Computed values

With SevenNet-0 (machine-learned potential), we obtain for intermetallic Ta2W5 in C2/m, no. 12 a unit cell volume (Z = 2) of 233.8 Å³ and a volume per atom of 16.70 Å³.
With SevenNet-l3i5 (machine-learned potential), we obtain for cadmium(II) selenide in R3m, no. 160 a unit cell volume (hexagonal axes, 30 atoms) of 899.1 Å³.
With HSE06, we obtain for NaBaPtF in P4/nmm a unit-cell volume of 189.6 Å³, a number of atoms in the cell of 8 and a volume per atom of 23.70 Å³.
Calculations on the cobalt rhenium fluoride CoReF6 in R-3, no. 148 with r²SCAN yield a cell volume (hexagonal axes, Z = 3) of 308.4 Å³ and a volume per atom of 12.85 Å³.
With GGA-PBEsol, we obtain for SiPt in Pmma, no. 51 a conventional cell volume (4 atoms) of 57.19 Å³ and a volume per atom of 14.30 Å³.
With vdW-DF2, we obtain for intermetallic TaVMoRh in F-43m, no. 216 a volume of the unit cell of 261.3 Å³ and a number of formula units Z of 4.
Calculations on the rubidium lithium zinc sulfide RbLiZnS2 in I-4m2, no. 119 with PET-MAD-S 1.6 (machine-learned potential) yield a unit cell volume (Z = 2) of 216.9 Å³ and a volume per atom of 21.69 Å³.
Calculations on MgGeSe2 in P-6m2, no. 187 with rVV10 yield a volume of the conventional unit cell of 239.7 Å³ and a number of formula units Z of 2.
Calculations on the barium gadolinium oxide Ba3Gd4O9 in R32, no. 155 with r²SCAN yield a volume of the unit cell (hexagonal axes) of 850.1 Å³ and a number of atoms in the cell of 48.
With EAM (force field), we obtain for intermetallic CoPtNi in P3m1, no. 156 a unit cell volume of 36.64 Å³ and a number of atoms in the cell of 3.
With GGA-PBEsol, we obtain for BiNbO4 in I41/amd a unit cell volume (24 atoms) of 373.0 Å³.
Calculations on ZrPd in Cmcm with optB86b-vdW yield a cell volume V (8 atoms) of 150.6 Å³.